{"compound": "C12H10N2S6", "space_group": "P-1", "method": "r²SCAN+rVV10", "ΔHf [eV/atom]": 0.14}
{"compound": "Au2Zn3Al", "space_group": "Cmcm", "method": "DFT-r2SCAN", "imaginary part of the interband dielectric function at 3 eV": 18, "imaginary part of the interband dielectric function at 5 eV": 3.9}
{"compound": "cubic cadmium sulfide (111)B grown on RbLaS2(0001), fit 3", "method": "r²SCAN+rVV10 with HSE06 band edges", "valence band offset ΔEv (positive if lower in RbLaS2) [eV]": 0.415, "conduction band offset ΔEc (positive if lower in RbLaS2) [eV]": -0.902}
{"compound": "La6SbSe3S2", "space_group": "C2/m", "method": "r²SCAN+rVV10", "volume [Å^3/atom]": 28.3}
{"compound": "SrHfF6", "space_group": "Cmme", "method": "DFT-r2SCAN", "remark": "has imaginary modes; without LO-TO splitting", "maximum zone-center phonon frequency (no LO-TO splitting) [cm^-1]": 581}
{"compound": "Sr4NF5", "space_group": "Immm", "method": "DFT-r2SCAN", "shear modulus [GPa]": 31.3, "E-modulus [GPa]": 80.1, "negative ratio of transverse to axial strain": 0.28, "mass per unit volume [g/cm^3]": 4.17, "bulk modulus [GPa]": 60.8, "universal anisotropy index A^U": 0.50}
{"compound": "Hf6Sn2B", "space_group": "P-62m", "method": "DFT-r2SCAN", "volume-normalised absorption cross-section of a small spherical particle in water over 400–700 nm [μm²/μm³]": 16, "volume-normalised absorption cross-section of a small spherical particle in water over 700–1350 nm [μm²/μm³]": 4.2}
{"compound": "SrNi2Al9", "space_group": "P6/mmm", "method": "DFT-r2SCAN", "volume-normalised absorption cross-section of a small spherical particle in water over 400–700 nm [μm²/μm³]": 9.3, "volume-normalised absorption cross-section of a small spherical particle in water over 700–1350 nm [μm²/μm³]": 3.8}
{"compound": "C", "space_group": "Fd-3m", "system": "As migration by the interstitial mechanism, diamond-cubic, charge +1, unpaired electrons: 2", "method": "DFT-HSE06", "remark": "If the spin changes on the way, to 0 unpaired electrons, the barrier in r2SCAN could be as low as 7.98 eV; If the spin changes on the way, to 0 unpaired electrons, the barrier in HSE06 could be as low as 7.86 eV", "3D migration barrier [eV]": 8.40}
{"compound": "wurtzite MgTe", "method": "PBEsol on HSE06 bands with spin–orbit coupling", "electron mobility (directional average, 300 K) [cm² V⁻¹ s⁻¹]": 422.5, "μe,ab (300 K) [cm² V⁻¹ s⁻¹]": 420.9, "mobility of electrons parallel to the c axis at T = 300 K [cm² V⁻¹ s⁻¹]": 425.6, "electron mobility at 300 K averaged over directions in the strained plane [cm² V⁻¹ s⁻¹]": 420.9, "electron mobility perpendicular to the strained plane at 300 K [cm² V⁻¹ s⁻¹]": 425.6, "hole mobility at 300 K averaged over x, y and z [cm² V⁻¹ s⁻¹]": 28.02}
{"compound": "amorphous Co45Fe20B35 alloy (at.%)", "method": "DFT-r2SCAN", "remark": "a learned potential made the glass; this method failed its lab check", "κL(300 K) [W/(m K)]": 0.91}
{"compound": "MoZn3", "space_group": "Cmmm", "method": "DFT-r2SCAN", "volume [Å^3/atom]": 14.4}
{"compound": "TiNbMn2", "space_group": "P4/mmm", "method": "DFT-r2SCAN", "volume-normalised absorption cross-section of a small spherical particle in water over 400–700 nm [μm²/μm³]": 7.2, "volume-normalised absorption cross-section of a small spherical particle in water over 700–1350 nm [μm²/μm³]": 5.0}
{"compound": "tetragonal Lu2Ge2O7", "system": "electrons as charge carriers", "method": "r²SCAN with spin–orbit coupling", "Seebeck coefficient at 900 K and a carrier concentration of 1e+18 cm⁻³ [uV/K]": -526, "Seebeck coefficient at 900 K and a carrier concentration of 1e+19 cm⁻³ [uV/K]": -330, "Seebeck coefficient at 900 K and a carrier concentration of 1e+20 cm⁻³ [uV/K]": -151}
{"compound": "PbTaF7", "space_group": "P21/m", "method": "r²SCAN shifted to the HSE06 gap with spin–orbit coupling", "refractive index for 589 nm light polarised parallel to the b-axis": 1.71, "real part of the refractive index at 589 nm with the electric field 9° off the a axis": 1.71, "refractive index at 589 nm approximately along c*": 1.73}
{"compound": "MgGeI4", "space_group": "C2/m", "method": "r²SCAN+rVV10", "b-axis electron effective mass [m_0]": 0.22, "effective electron mass at 2° to the ab-plane normal [m_0]": 0.52, "electron effective mass along a direction 2° from [100] [m_0]": 1.3}
{"compound": "MgH4C4O6", "space_group": "C2/c", "method": "DFT-HSE06", "theoretical bandgap energy [eV]": 6.04}
{"compound": "ScHf3Ir12", "space_group": "P4/mmm", "system": "neutral Ir vacancy (site 3 of 5), 32-atom supercell, referenced to the pure elements", "method": "DFT-PBEsol", "E_form [eV]": 2.93}
{"compound": "SrCaMgAsP", "space_group": "Cmc21", "system": "at 600 K", "method": "r²SCAN+rVV10", "wavenumber below which modes carry 50% of the heat in a polycrystal with 100 nm grains [cm^-1]": 59, "wavenumber below which modes carry 90% of the heat in a polycrystal with 100 nm grains [cm^-1]": 171}
{"compound": "Zr2TaMo", "space_group": "P4mm", "method": "DFT-r2SCAN", "spectral reflectance R(λ) at 450 nm [%]": 54, "spectral reflectance R(λ) at 550 nm [%]": 56, "spectral reflectance R(λ) at 633 nm [%]": 56, "spectral reflectance R(λ) at 650 nm [%]": 55}
{"compound": "GaAl4AsSb4", "space_group": "R3m", "method": "DFT-r2SCAN", "unit-cell parameter a [Å]": 4.303, "c-axis lattice parameter [Å]": 52.64, "mass per unit volume [g/cm^3]": 4.364, "average nearest-neighbour interatomic distance [Å]": 2.606}
{"compound": "Rb2MoAs2O9", "space_group": "P-1", "method": "DFT-HSE06", "theoretical smallest direct band-gap energy Eg,dir [eV]": 4.35, "theoretical band-gap energy (incl. SOC) [eV]": 4.33}
{"compound": "TlZrF5", "space_group": "P21/c", "system": "electrons as charge carriers", "method": "r²SCAN with spin–orbit coupling", "Seebeck coefficient at 300 K and a carrier concentration of 1e+18 cm⁻³ [uV/K]": -605, "Seebeck coefficient at 300 K and a carrier concentration of 1e+19 cm⁻³ [uV/K]": -408, "Seebeck coefficient at 300 K and a carrier concentration of 1e+20 cm⁻³ [uV/K]": -217, "Seebeck coefficient at 300 K and a carrier concentration of 1e+21 cm⁻³ [uV/K]": -75}
{"compound": "a-Ge20As8Te72 (at.%)", "method": "DFT-r2SCAN", "remark": "a learned potential made the glass", "static dielectric constant": 23.891}